K2ThCl6 (P21/c) / r2SCAN+rVV10 / unit-cell volume: 562.5 Å³ / number of atoms in the cell: 18
cubic Se (No. 227) / DFT-PBE / unit cell volume: 1226 Å³ / number of atoms in the cell: 48
orthorhombic gallium indium nitride GaInN2 (No. 31) / PET-MAD-S 1.6 (machine-learned potential) / volume of the conventional unit cell: 106.8 Å³ / number of formula units Z: 2 / volume per atom: 13.34 Å³
triclinic C7H6BrN3O4S2 (No. 1) / r2SCAN+D3(BJ)-ATM / conventional cell volume (Z = 1): 263.3 Å³ / volume per atom: 11.45 Å³
triclinic Cs2Pt3Te2O12 (No. 2) / DFT (r2SCAN) / conventional cell volume: 357.0 Å³ / number of atoms in the cell: 19
trigonal InSiO3 (No. 162) / DFT (r2SCAN) / conventional cell volume: 133.4 Å³ / number of formula units Z: 2
hexagonal tantalum gallium carbide Ta3GaC2 (No. 194) / DFT (r2SCAN) / cell volume (12 atoms): 157.8 Å³
LiNdPb6 (Fm-3m) / DFT (LDA) / volume of the unit cell: 866.9 Å³ / number of atoms in the cell: 32